Q: What does HSE06 + spin-orbit coupling give for electrons in HgAl2Se4 in Fd-3m?
A: The S at carrier concentration 1e+18 cm⁻³ and T = 600 K is -269 μV/K and the S at carrier concentration 1e+19 cm⁻³ and T = 600 K is -108 μV/K.

Q: What does r2SCAN + spin-orbit coupling give for p-type conduction in GaInZnSe3S in P1?
A: The S at carrier concentration 1e+18 cm⁻³ and T = 600 K is 662 μV/K, the S at carrier concentration 1e+19 cm⁻³ and T = 600 K is 465 μV/K, the S at carrier concentration 1e+20 cm⁻³ and T = 600 K is 280 μV/K and the S at carrier concentration 1e+21 cm⁻³ and T = 600 K is 127 μV/K.

Task: estimate the r2SCAN + spin-orbit coupling result for conduction electrons in LiMg2Tl intermetallic in Fm-3m (remark: The undoped crystal's own electrons and holes change the coefficient by 10 μV/K or more up to 10²¹ per cm³ at 300 K, up to 10²¹ at 600 K and up to 10²¹ at 900 K, and the second set's often at heavier doping and lower temperature too. Those values hang on the overlap, and on giving electrons and holes the same relaxation time. r2SCAN can close a real gap. HSE06 gives these bands no gap).
Answer: S at carrier concentration 1e+18 cm⁻³ and T = 600 K -9 μV/K, S at carrier concentration 1e+19 cm⁻³ and T = 600 K -9 μV/K, S at carrier concentration 1e+20 cm⁻³ and T = 600 K -10 μV/K and S at carrier concentration 1e+21 cm⁻³ and T = 600 K -15 μV/K

Task: estimate the HSE06 + spin-orbit coupling result for p-type conduction in β-tin selenide.
Answer: S at carrier concentration 1e+18 cm⁻³ and T = 600 K 425 μV/K, S at carrier concentration 1e+19 cm⁻³ and T = 600 K 273 μV/K, S at carrier concentration 1e+20 cm⁻³ and T = 600 K 147 μV/K and S at carrier concentration 1e+21 cm⁻³ and T = 600 K 49 μV/K

Q: What does HSE06 + spin-orbit coupling give for p-type conduction in Cs4Sb2O5 in Cm?
A: The S at carrier concentration 1e+18 cm⁻³ and T = 600 K is 717 μV/K, the S at carrier concentration 1e+19 cm⁻³ and T = 600 K is 519 μV/K, the S at carrier concentration 1e+20 cm⁻³ and T = 600 K is 322 μV/K and the S at carrier concentration 1e+21 cm⁻³ and T = 600 K is 128 μV/K.

Q: What does HSE06 + spin-orbit coupling give for p-type conduction in trilithium heptaphosphide in P212121?
A: The S at carrier concentration 1e+18 cm⁻³ and T = 600 K is 650 μV/K, the S at carrier concentration 1e+19 cm⁻³ and T = 600 K is 452 μV/K, the S at carrier concentration 1e+20 cm⁻³ and T = 600 K is 257 μV/K and the S at carrier concentration 1e+21 cm⁻³ and T = 600 K is 84 μV/K.

Task: estimate the HSE06 + spin-orbit coupling result for conduction electrons in strontium disulfate in P-1.
Answer: S at carrier concentration 1e+18 cm⁻³ and T = 600 K -522 μV/K, S at carrier concentration 1e+19 cm⁻³ and T = 600 K -326 μV/K and S at carrier concentration 1e+20 cm⁻³ and T = 600 K -147 μV/K

Q: What does HSE06 + spin-orbit coupling give for electrons in YScO2Te in P21/m?
A: The S at carrier concentration 1e+18 cm⁻³ and T = 600 K is -594 μV/K, the S at carrier concentration 1e+19 cm⁻³ and T = 600 K is -397 μV/K, the S at carrier concentration 1e+20 cm⁻³ and T = 600 K is -208 μV/K and the S at carrier concentration 1e+21 cm⁻³ and T = 600 K is -76 μV/K.

Task: estimate the HSE06 + spin-orbit coupling result for p-type conduction in zinc titanium oxide Zn2Ti3O8 in C2/m.
Answer: S at carrier concentration 1e+18 cm⁻³ and T = 600 K 769 μV/K, S at carrier concentration 1e+19 cm⁻³ and T = 600 K 570 μV/K, S at carrier concentration 1e+20 cm⁻³ and T = 600 K 373 μV/K and S at carrier concentration 1e+21 cm⁻³ and T = 600 K 182 μV/K

Task: estimate the HSE06 + spin-orbit coupling result for p-type conduction in barium gold tin sulfide BaAu2SnS4 in I222.
Answer: S at carrier concentration 1e+18 cm⁻³ and T = 600 K 518 μV/K, S at carrier concentration 1e+19 cm⁻³ and T = 600 K 321 μV/K, S at carrier concentration 1e+20 cm⁻³ and T = 600 K 140 μV/K and S at carrier concentration 1e+21 cm⁻³ and T = 600 K 34 μV/K

Q: What does HSE06 + spin-orbit coupling give for conduction electrons in Ba3P2Se4O4 in P-1?
A: The S at carrier concentration 1e+18 cm⁻³ and T = 600 K is -588 μV/K, the S at carrier concentration 1e+19 cm⁻³ and T = 600 K is -390 μV/K, the S at carrier concentration 1e+20 cm⁻³ and T = 600 K is -197 μV/K and the S at carrier concentration 1e+21 cm⁻³ and T = 600 K is -29 μV/K.

Task: estimate the r2SCAN + spin-orbit coupling result for electrons in Cu2MgSiSe4 in I-42m.
Answer: S at carrier concentration 1e+18 cm⁻³ and T = 600 K -358 μV/K, S at carrier concentration 1e+19 cm⁻³ and T = 600 K -175 μV/K and S at carrier concentration 1e+20 cm⁻³ and T = 600 K -68 μV/K

Task: estimate the r2SCAN + spin-orbit coupling result for holes in PbZr3O8 in I-42m.
Answer: S at carrier concentration 1e+18 cm⁻³ and T = 600 K 859 μV/K, S at carrier concentration 1e+19 cm⁻³ and T = 600 K 661 μV/K, S at carrier concentration 1e+20 cm⁻³ and T = 600 K 463 μV/K and S at carrier concentration 1e+21 cm⁻³ and T = 600 K 272 μV/K

Q: What does HSE06 + spin-orbit coupling give for conduction electrons in K3BP2 in C2/c?
A: The S at carrier concentration 1e+18 cm⁻³ and T = 600 K is -642 μV/K, the S at carrier concentration 1e+19 cm⁻³ and T = 600 K is -444 μV/K, the S at carrier concentration 1e+20 cm⁻³ and T = 600 K is -253 μV/K and the S at carrier concentration 1e+21 cm⁻³ and T = 600 K is -87 μV/K.

Q: What does HSE06 + spin-orbit coupling give for holes in Mg2ZnTeO6 in R3?
A: The S at carrier concentration 1e+18 cm⁻³ and T = 600 K is 835 μV/K, the S at carrier concentration 1e+19 cm⁻³ and T = 600 K is 636 μV/K, the S at carrier concentration 1e+20 cm⁻³ and T = 600 K is 438 μV/K and the S at carrier concentration 1e+21 cm⁻³ and T = 600 K is 241 μV/K.

Task: estimate the r2SCAN + spin-orbit coupling result for holes in Pd3Pb2S2 in R-3m (remark: The undoped crystal's own electrons and holes change the coefficient by 10 μV/K or more up to 10²¹ per cm³ at 300 K, up to 10²¹ at 600 K and up to 10²¹ at 900 K, and the second set's often at heavier doping and lower temperature too. Those values, of which some even have their sign reversed, hang on the overlap, and on giving electrons and holes the same relaxation time. r2SCAN can close a real gap).
Answer: S at carrier concentration 1e+18 cm⁻³ and T = 600 K -32 μV/K, S at carrier concentration 1e+19 cm⁻³ and T = 600 K -32 μV/K, S at carrier concentration 1e+20 cm⁻³ and T = 600 K -28 μV/K and S at carrier concentration 1e+21 cm⁻³ and T = 600 K 10 μV/K

Task: estimate the r2SCAN + spin-orbit coupling result for conduction electrons in tetragonal zirconium oxysulfide.
Answer: S at carrier concentration 1e+18 cm⁻³ and T = 600 K -485 μV/K, S at carrier concentration 1e+19 cm⁻³ and T = 600 K -290 μV/K and S at carrier concentration 1e+20 cm⁻³ and T = 600 K -118 μV/K

Task: estimate the r2SCAN + spin-orbit coupling result for p-type conduction in strontium borophosphate in P3121.
Answer: S at carrier concentration 1e+18 cm⁻³ and T = 600 K 717 μV/K, S at carrier concentration 1e+19 cm⁻³ and T = 600 K 518 μV/K, S at carrier concentration 1e+20 cm⁻³ and T = 600 K 321 μV/K and S at carrier concentration 1e+21 cm⁻³ and T = 600 K 121 μV/K

Task: estimate the r2SCAN + spin-orbit coupling result for conduction electrons in ZnBiO2F in P4mm.
Answer: S at carrier concentration 1e+18 cm⁻³ and T = 600 K -491 μV/K, S at carrier concentration 1e+19 cm⁻³ and T = 600 K -295 μV/K and S at carrier concentration 1e+20 cm⁻³ and T = 600 K -116 μV/K

Q: What does r2SCAN + spin-orbit coupling give for electrons in K2Ni3S4 in Fddd (remark: The undoped crystal's own electrons and holes change the coefficient by 10 μV/K or more up to 10¹⁹ per cm³ at 900 K, and the second set's often at heavier doping and lower temperature too. Those values hang on the gap, and on giving electrons and holes the same relaxation time. r2SCAN usually makes a gap too narrow. HSE06 gives these bands a gap of 2.20 eV)?
A: The S at carrier concentration 1e+18 cm⁻³ and T = 600 K is -734 μV/K, the S at carrier concentration 1e+19 cm⁻³ and T = 600 K is -540 μV/K, the S at carrier concentration 1e+20 cm⁻³ and T = 600 K is -341 μV/K and the S at carrier concentration 1e+21 cm⁻³ and T = 600 K is -141 μV/K.

Q: What does r2SCAN + spin-orbit coupling give for conduction electrons in niobium(III) oxide in C2/c (remark: The undoped crystal's own electrons and holes change the coefficient by 10 μV/K or more up to 10²¹ per cm³ at 300 K, up to 10²¹ at 600 K and up to 10²¹ at 900 K, and the second set's often at heavier doping and lower temperature too. Those values, of which some even have their sign reversed, hang on the overlap, and on giving electrons and holes the same relaxation time. r2SCAN can close a real gap. HSE06 gives these bands no gap)?
A: The S at carrier concentration 1e+18 cm⁻³ and T = 600 K is 0 μV/K, the S at carrier concentration 1e+19 cm⁻³ and T = 600 K is 0 μV/K, the S at carrier concentration 1e+20 cm⁻³ and T = 600 K is 0 μV/K and the S at carrier concentration 1e+21 cm⁻³ and T = 600 K is -3 μV/K.

Task: estimate the r2SCAN + spin-orbit coupling result for electrons in BaPtF in R-3m (remark: The undoped crystal's own electrons and holes change the coefficient by 10 μV/K or more up to 10¹⁸ per cm³ at 600 K and up to 10¹⁹ at 900 K, and the second set's often at heavier doping and lower temperature too. Those values hang on the gap, and on giving electrons and holes the same relaxation time. r2SCAN usually makes a gap too narrow. HSE06 gives these bands a gap of 0.75 eV).
Answer: S at carrier concentration 1e+18 cm⁻³ and T = 600 K -327 μV/K, S at carrier concentration 1e+19 cm⁻³ and T = 600 K -257 μV/K and S at carrier concentration 1e+20 cm⁻³ and T = 600 K -100 μV/K

Q: What does r2SCAN + spin-orbit coupling give for p-type conduction in tin selenohypodiphosphate in P21/c (remark: The undoped crystal's own electrons and holes change the coefficient by 10 μV/K or more up to 10¹⁸ per cm³ at 900 K, and the second set's often at heavier doping and lower temperature too. Those values hang on the gap, and on giving electrons and holes the same relaxation time. r2SCAN usually makes a gap too narrow. HSE06 gives these bands a gap of 1.67 eV)?
A: The S at carrier concentration 1e+18 cm⁻³ and T = 600 K is 673 μV/K, the S at carrier concentration 1e+19 cm⁻³ and T = 600 K is 475 μV/K, the S at carrier concentration 1e+20 cm⁻³ and T = 600 K is 282 μV/K and the S at carrier concentration 1e+21 cm⁻³ and T = 600 K is 114 μV/K.

Q: What does HSE06 + spin-orbit coupling give for conduction electrons in copper mercury aluminum sulfide CuHg2AlS4 in I-4?
A: The S at carrier concentration 1e+18 cm⁻³ and T = 600 K is -356 μV/K, the S at carrier concentration 1e+19 cm⁻³ and T = 600 K is -173 μV/K and the S at carrier concentration 1e+20 cm⁻³ and T = 600 K is -56 μV/K.

Q: What does r2SCAN + spin-orbit coupling give for p-type conduction in magnesium zinc oxide Mg3ZnO4 in Cmmm?
A: The S at carrier concentration 1e+18 cm⁻³ and T = 600 K is 907 μV/K, the S at carrier concentration 1e+19 cm⁻³ and T = 600 K is 708 μV/K, the S at carrier concentration 1e+20 cm⁻³ and T = 600 K is 510 μV/K and the S at carrier concentration 1e+21 cm⁻³ and T = 600 K is 311 μV/K.

Q: What does HSE06 + spin-orbit coupling give for electrons in Sr10(PO4)6S in P-3?
A: The S at carrier concentration 1e+18 cm⁻³ and T = 600 K is -568 μV/K, the S at carrier concentration 1e+19 cm⁻³ and T = 600 K is -371 μV/K, the S at carrier concentration 1e+20 cm⁻³ and T = 600 K is -187 μV/K and the S at carrier concentration 1e+21 cm⁻³ and T = 600 K is -50 μV/K.

Task: estimate the r2SCAN + spin-orbit coupling result for p-type conduction in rock-salt tin monosulfide (remark: The undoped crystal's own electrons and holes change the coefficient by 10 μV/K or more up to 10¹⁹ per cm³ at 300 K, up to 10²⁰ at 600 K and up to 10²⁰ at 900 K, and the second set's often at heavier doping and lower temperature too. Those values, of which some even have their sign reversed, hang on the gap, and on giving electrons and holes the same relaxation time. r2SCAN usually makes a gap too narrow. HSE06 gives these bands a gap of 0.15 eV).
Answer: S at carrier concentration 1e+18 cm⁻³ and T = 600 K -25 μV/K, S at carrier concentration 1e+19 cm⁻³ and T = 600 K 37 μV/K, S at carrier concentration 1e+20 cm⁻³ and T = 600 K 136 μV/K and S at carrier concentration 1e+21 cm⁻³ and T = 600 K 68 μV/K

Task: estimate the r2SCAN + spin-orbit coupling result for p-type conduction in wurtzite-derived beta-copper gallium oxide (remark: The undoped crystal's own electrons and holes change the coefficient by 10 μV/K or more up to 10²⁰ per cm³ at 600 K and up to 10²¹ at 900 K, and the second set's often at heavier doping and lower temperature too. Those values, of which some even have their sign reversed, hang on the gap, and on giving electrons and holes the same relaxation time. r2SCAN usually makes a gap too narrow. HSE06 gives these bands a gap of 1.53 eV; The holes are so heavy that they may hop rather than move in bands, which the calculation assumes).
Answer: S at carrier concentration 1e+18 cm⁻³ and T = 600 K -420 μV/K, S at carrier concentration 1e+19 cm⁻³ and T = 600 K -350 μV/K, S at carrier concentration 1e+20 cm⁻³ and T = 600 K 428 μV/K and S at carrier concentration 1e+21 cm⁻³ and T = 600 K 319 μV/K

Task: estimate the r2SCAN + spin-orbit coupling result for p-type conduction in silver gold phosphide AgAuP3 in C2/m (remark: The undoped crystal's own electrons and holes change the coefficient by 10 μV/K or more up to 10¹⁸ per cm³ at 300 K, up to 10¹⁹ at 600 K and up to 10²⁰ at 900 K, and the second set's often at heavier doping and lower temperature too. Those values, of which some even have their sign reversed, hang on the gap, and on giving electrons and holes the same relaxation time. r2SCAN usually makes a gap too narrow. HSE06 gives these bands a gap of 0.56 eV).
Answer: S at carrier concentration 1e+18 cm⁻³ and T = 600 K -49 μV/K, S at carrier concentration 1e+19 cm⁻³ and T = 600 K 187 μV/K, S at carrier concentration 1e+20 cm⁻³ and T = 600 K 131 μV/K and S at carrier concentration 1e+21 cm⁻³ and T = 600 K 57 μV/K

Task: estimate the HSE06 + spin-orbit coupling result for holes in CdC2O4 in P21/c.
Answer: S at carrier concentration 1e+18 cm⁻³ and T = 600 K 789 μV/K, S at carrier concentration 1e+19 cm⁻³ and T = 600 K 590 μV/K, S at carrier concentration 1e+20 cm⁻³ and T = 600 K 392 μV/K and S at carrier concentration 1e+21 cm⁻³ and T = 600 K 197 μV/K

Q: What does HSE06 + spin-orbit coupling give for conduction electrons in Sn4GeTe4Se in R3m?
A: The S at carrier concentration 1e+18 cm⁻³ and T = 600 K is -100 μV/K, the S at carrier concentration 1e+19 cm⁻³ and T = 600 K is -255 μV/K and the S at carrier concentration 1e+20 cm⁻³ and T = 600 K is -164 μV/K.

Q: What does r2SCAN + spin-orbit coupling give for conduction electrons in zinc chromate in Cmcm?
A: The S at carrier concentration 1e+18 cm⁻³ and T = 600 K is -742 μV/K, the S at carrier concentration 1e+19 cm⁻³ and T = 600 K is -544 μV/K, the S at carrier concentration 1e+20 cm⁻³ and T = 600 K is -349 μV/K and the S at carrier concentration 1e+21 cm⁻³ and T = 600 K is -172 μV/K.